DFT results

| Formula | Space group | Method | Remark | Result |
|---|---|---|---|---|
| K2Ba5Sb4 | P-42m, no. 111 | r²SCAN | - | unit-cell volume 556.8 Å³; number of formula units Z 1; volume per atom 50.62 Å³ |
| Lu3InZr2F20 | P1, no. 1 | r²SCAN | - | unit cell volume 451.1 Å³; number of atoms in the cell 26 |
| In3Al2GaSb6 | C2/m, no. 12 | BLYP | - | unit cell volume (24 atoms) 696.8 Å³; volume per atom 29.03 Å³ |
| Cr2Pd3Pt5 | Pm | PET-OMat-S (machine-learned potential) | not the ground state | cell volume V (10 atoms) 149.6 Å³ |
| Hf2TiCN2 | Imm2 | r²SCAN | - | unit cell volume 135.0 Å³; number of atoms in the cell 12 |
| LuRuO4 | Pca21, no. 29 | r²SCAN | - | conventional cell volume (Z = 4) 278.6 Å³ |
| TiNbMo | Fmm2 | r²SCAN+rVV10 | - | unit cell volume (12 atoms) 199.1 Å³ |
| AsPO4 | Cmcm, no. 63 | GGA-PBEsol | - | cell volume (24 atoms) 311.8 Å³ |
| CaSrHf2O6 | Pmm2, no. 25 | MACE-MPA-0 (machine-learned potential) | - | unit cell volume 141.9 Å³; number of formula units Z 1 |
| Na2TcPb | P4/nmm, no. 129 | r²SCAN | - | unit cell volume (Z = 2) 208.7 Å³ |
| Ag2IF | Cmce, no. 64 | r²SCAN+rVV10 | - | conventional cell volume 664.0 Å³; number of atoms in the cell 32; volume per atom 20.75 Å³ |
| RuNb4VN6 | P3m1, no. 156 | MACE-MPA-0 (machine-learned potential) | - | cell volume V (12 atoms) 128.5 Å³ |
| TlLaSe2 | Fm-3m, no. 225 | HSEsol | - | cell volume (16 atoms) 407.7 Å³ |
| FeCo3 | P4/mmm, no. 123 | GGA-PBE | - | unit-cell volume (4 atoms) 44.92 Å³; volume per atom 11.23 Å³ |
| ScIr3Al2 | P4/mmm, no. 123 | vdW-DF-C09 | - | conventional cell volume 86.58 Å³; number of atoms in the cell 6 |
| Ba2HfPbO6 | P4/mmm, no. 123 | MACE-MPA-0+D3(BJ) (machine-learned potential) | - | unit cell volume (Z = 1) 153.1 Å³; volume per atom 15.31 Å³ |
| strontium hexafluorotitanate (SrTiF6) | R-3m, no. 166 | r²SCAN | - | unit-cell volume (hexagonal axes, Z = 3) 309.8 Å³ |
| Ta2Nb2As3P5 | P1 | GGA-PBEsol | - | volume of the unit cell 196.6 Å³; number of atoms in the cell 12 |
| ordered Sc0.75In0.25N | Cmmm, no. 65 | r²SCAN+rVV10 | - | cell volume V (16 atoms) 187.5 Å³ |
| Pr3AlN | Pm-3m, no. 221 | r²SCAN+rVV10 | - | unit cell volume 127.2 Å³; number of formula units Z 1 |
| cubic sodium chlorate | - | PBEsol, at 300 K with vibrations, on the crystal relaxed again in that | - | unit cell volume (Z = 4) 297.4 Å³; volume per atom 14.87 Å³ |
| Sc3SiS2 | C2/m, no. 12 | r²SCAN | - | unit-cell volume (Z = 4) 449.8 Å³; volume per atom 18.74 Å³ |
| LuSnGe | Cmcm | r²SCAN | - | volume of the conventional unit cell (Z = 4) 268.8 Å³ |
| In2Ga4Te3S3 | Cm, no. 8 | r²SCAN+D3(BJ) | - | volume of the conventional unit cell 648.1 Å³; number of formula units Z 2 |